First-principles data

crystal & space group & case & theory & result \\
\hline
MgZn2Te3 & Cc & electrons & HSE06 + SOC & peak thermoelectric power factor per relaxation time at 300 K 8.0 ×10¹⁰ W/(m K² s); peak thermoelectric power factor per relaxation time at 600 K 27 ×10¹⁰ W/(m K² s); peak thermoelectric power factor per relaxation time at 900 K 54 ×10¹⁰ W/(m K² s) \\
bilayer with HfSe₃ on top of PbI₂ & - & - & r2SCAN+rVV10 & interlayer binding energy 11.55 meV Å⁻²; vdW gap width 3.655 angstrom \\
CaFe2Si2 & I4/mmm & - & DFT (r2SCAN) & stiffness matrix element C11 158 GPa; stiffness matrix element C12 63.8 GPa; stiffness matrix element C13 56.2 GPa; stiffness matrix element C33 173 GPa; stiffness matrix element C44 80.0 GPa; stiffness matrix element C66 79.2 GPa \\
SnPd₇Sb₂Te₂ & I4/mmm, No. 139 & - & DFT (r2SCAN) & CIELAB lightness L* 87; CIELAB a* -1; b* coordinate in CIELAB colour space 8; C* (CIELAB color) 8 \\
Gd₃Si₂S₈Cl & C2/c, No. 15 & - & DFT (r2SCAN) & enthalpy of formation -1.71 eV/atom \\
C₂H₃CuO₂ & P2₁/m, No. 11 & - & r2SCAN+rVV10 & pressure derivative of the band gap -55.6 meV/GPa; calculated volume deformation potential of the band gap a_V 0.90 eV; calculated V(∂E_g^dir/∂V) 0.58 eV; incompressibility K 16.2 GPa \\
Ag₃Co₄Ti & I4/mmm, No. 139 & - & PET-OMat-S (machine-learned potential) & lowest q = 0 optical phonon frequency ν_opt (minus sign if imaginary) 52.61 1/cm \\
RhScBa₂O₆ & Fm3̄m, No. 225 & - & DFT (r2SCAN) & real part ε_1 of the complex permittivity for 633 nm light 1.5; dielectric loss factor ε″ at 633 nm wavelength 4.6 \\
wurtzite aluminum nitride & - & Li–Ca defect pair (Li_Al–Ca_Al) & hybrid DFT (HSE06) & total magnetisation (charge state 0) 1 μ_B; total magnetisation (charge state -2) 1 μ_B; total magnetisation (charge state -3) 0 μ_B \\
zinc-blende BeSe & F-43m & (110) surface & DFT (r2SCAN) & γ_surf 0.57 J/m2 \\
Rh₂Mg₄Th & P4₂/mnm, No. 136 & - & Eliashberg theory (on r2SCAN's linear response, with PBEsol's spin-orbit correction) & γ (r2SCAN, with SOC correction if any) 10.54 mJ/(mol K²); anisotropic Migdal–Eliashberg critical temperature T_c (r²SCAN, SOC-corrected where applicable) 0.0 K; r2SCAN electron-phonon coupling constant λ including any spin-orbit correction 0.37; superconducting critical temperature T_c (isotropic Migdal–Eliashberg, r2SCAN, with any spin–orbit coupling correction) 0.0 K; electron–phonon coupling constant times mean square phonon energy 94 meV²; logarithmic average phonon frequency ω_log in r2SCAN, including any spin-orbit correction 10.5 meV \\
Pt₈Pd₂Ge & C2/m, No. 12 & - & DFT (r2SCAN) & intraband plasma frequency 3.40 eV; root-mean-square Fermi velocity 2.54 ×10⁵ m/s; ρ_0λ product 12.5 ×10⁻¹⁶ Ω m²; plasma frequency along the direction where it is lowest 3.18 eV; maximum plasma frequency 3.54 eV; ρ × λ (best axis) 11.2 ×10⁻¹⁶ Ω m² \\